When Zn6S3Se2Te (R3m) is calculated with DFT (PBEsol), the unit cell volume (hexagonal axes, Z = 3) is 779.6 Å³.

When Ga5InFe2Sc8 (I4/mmm) is calculated with PET-OMat-S (machine-learned potential), the unit cell volume is 591.5 Å³ and the number of formula units Z is 2.

We ran DFT (r2SCAN) on AlKSe2 (I4/mcm) and found that its unit cell volume is 419.5 Å³ and its number of atoms in the cell is 16.

When ScSe2S (Cmcm) is calculated with r²SCAN+rVV10, the unit cell volume is 321.0 Å³ and the number of atoms in the cell is 16.

We ran rVV10 on tetraindium tritelluride (Pnnm) and found that its unit cell volume (28 atoms) is 957.3 Å³ and its volume per atom is 34.19 Å³.

When Pd3TeO6 (Ia-3) is calculated with DFT (r2SCAN), the unit cell volume (80 atoms) is 990.4 Å³.

We ran r²SCAN+U on manganese(III) fluoride (C2/c) and found that its unit cell volume is 202.9 Å³ and its number of atoms in the cell is 16.

When praseodymium hexaboride (Pm-3m) is calculated with revPBE, the unit cell volume is 72.31 Å³ and the number of atoms in the cell is 7.

We ran rVV10 on GaInSe3 (P21/m) and found that its unit cell volume is 282.7 Å³ and its number of atoms in the cell is 10.

We ran DFT (r2SCAN) on RhRb2Cs2O4 (Cm) and found that its unit cell volume is 415.2 Å³, its number of atoms in the cell is 18 and its volume per atom is 23.07 Å³.

When BiHgO2 (C2/m) is calculated with PBE+D3(BJ), the unit cell volume (Z = 4) is 310.0 Å³ and the volume per atom is 19.38 Å³.

When TaVS5 (Pm) is calculated with PET-MAD-S 1.6 (machine-learned potential), the unit cell volume is 146.1 Å³, the number of formula units Z is 1 and the volume per atom is 20.88 Å³.

When spinel cobalt chromite (Fd-3m) is calculated with AM05, the unit cell volume (56 atoms) is 555.0 Å³.

We ran OFR2 on W5Mo2 (R-3m) and found that its unit cell volume (hexagonal axes) is 329.4 Å³, its number of formula units Z is 3 and its volume per atom is 15.69 Å³.

When inverse perovskite Ba3PbO (Pm-3m) is calculated with DFT (PBE), the unit cell volume (Z = 1) is 168.1 Å³.

We ran DFT-LDA on 4H-tin disulfide and found that its unit cell volume is 129.2 Å³ and its number of formula units Z is 2.